Calculated properties

Task: estimate the r2SCAN meta-GGA result for PdF4 [Cmce] (no spin).
Answer: formation energy per atom -1.28 eV/atom

Q: What does r2SCAN meta-GGA give for SrCu2O3 [Pmmm]?
A: The formation energy per atom is -1.52 eV/atom.

Q: What does r2SCAN meta-GGA give for Cs2SrHfO4 [Pc]?
A: The formation energy per atom is -2.71 eV/atom.

Q: What does r2SCAN meta-GGA give for ordered Mg0.5Zn0.5Pt [I4/mmm, #139]?
A: The formation energy per atom is -0.78 eV/atom.

Q: What does GGA-PBEsol give for Ta3Nb4C7 [C2/m, #12]?
A: The formation energy per atom is -0.66 eV/atom.

Q: What does vdW-DF-cx give for TiAs2Se2S3 [C2]?
A: The formation energy per atom is -0.52 eV/atom.

Q: What does vdW-DF-cx give for Sn3Se2S [P21/m, #11]?
A: The formation energy per atom is -0.47 eV/atom.

Task: estimate the GGA-PBE result for A15 Nb3Ga [Pm-3n, #223].
Answer: formation energy per atom -0.19 eV/atom

Q: What does r2SCAN+rVV10 give for TaMoSe4 [Cm]?
A: The formation energy per atom is -0.83 eV/atom.

Q: What does r2SCAN meta-GGA give for Ca4EuO5 [I4/m, #87]?
A: The formation energy per atom is -3.15 eV/atom.

Q: What does r2SCAN+rVV10 give for NaPaXe2Cl6 [Fm-3m]?
A: The formation energy per atom is -1.75 eV/atom.

Task: estimate the r2SCAN+rVV10 result for Rb2CuInCl6 [Cmcm, #63].
Answer: formation energy per atom -1.66 eV/atom